Calculated properties

Crystal & Symmetry & Functional & Result \\
\hline
Ga3PAs2 & P3m1 & RPBE & unit cell volume 142.0 Å³; number of atoms in the cell 6 \\
LiNb7O12 & P2_1/c & r2SCANh & cell volume V (Z = 4) 1007 Å³ \\
Tl3TaSe4 (thallium tantalum selenide) & I-43m & HSEsol & volume of the unit cell 481.3 Å³; number of formula units Z 2; volume per atom 30.08 Å³ \\
zincblende cobalt(II) oxide & - & r2SCAN+U & unit cell volume (Z = 4) 94.88 Å³; volume per atom 11.86 Å³ \\
Y2Co3Ru & R-3m & r²SCAN & unit-cell volume (hexagonal axes, 18 atoms) 292.5 Å³ \\
Ge2Si & Imm2 & PBEsol & cell volume V (Z = 4) 260.7 Å³ \\
Pb2SSe & P4/nmm & PET-OMat-S (machine-learned potential) & unit cell volume 228.7 Å³; number of formula units Z 2 \\
MoTi & Pm-3m & PET-OMAD-S (machine-learned potential) & unit-cell volume (2 atoms) 30.55 Å³; volume per atom 15.28 Å³ \\
NbRu8 & I4/mmm & OFR2 & unit-cell volume 250.4 Å³; number of atoms in the cell 18 \\
Ti6MoAl5 & Cmmm & EAM (force field) & unit cell volume (24 atoms) 426.7 Å³ \\
Ti2NiLi5 & I4/mmm & r²SCAN & unit-cell volume (Z = 2) 243.0 Å³ \\
BaO & R3m & r²SCAN & unit cell volume (hexagonal axes, Z = 18) 797.8 Å³ \\